Calculated properties

orthorhombic CoNiGa₂ [Cmcm, #63] / r2SCAN / Ni quadrupolar coupling constant CQ (absolute value) 0.737 MHz / highest ν_NQR(Ni) 0.403 MHz / Ga-site Vzz 0.64 ×10²¹ V/m² / EFG asymmetry parameter η at the Ga site 0.80 / Ga quadrupolar coupling constant CQ (absolute value) 2.65 MHz / highest ν_NQR(Ga) 1.46 MHz
Ca2InBi3 [C2/c] / r²SCAN+rVV10 / In quadrupolar coupling constant CQ (absolute value) 150 MHz / highest ν_NQR(In) 24.5 MHz
hexagonal LaVGe₃ [P6₃/mmc, #194] / r2SCAN / V quadrupolar coupling constant CQ (absolute value) 0.704 MHz / highest ν_NQR(V) 0.151 MHz / Ge-site Vzz 3.04 ×10²¹ V/m² / EFG asymmetry parameter η at the Ge site 0.83 / Ge quadrupolar coupling constant CQ (absolute value) 14.4 MHz / highest ν_NQR(Ge) 2.26 MHz
triclinic C₁₅H₁₆ClCuN₃O₂ [P-1, #2] / r²SCAN+rVV10 / Cl quadrupolar coupling constant CQ (absolute value) 22.5 MHz / highest ν_NQR(Cl) 11.3 MHz